Computed values

compound & space group & system & method & result \\
\hline
CaRu2BGe2 & P4/mmm & Fe substituting for Ru, 1 in 8 & PBEsol & density of electronic states g(E) within roughly 0.4 eV on either side of the Fermi level 0.401 states/eV per atom \\
WZrSTe3 & P3m1, #156 & - & vdW-DF3-opt2 & ΔHf -0.5 eV atom⁻¹ \\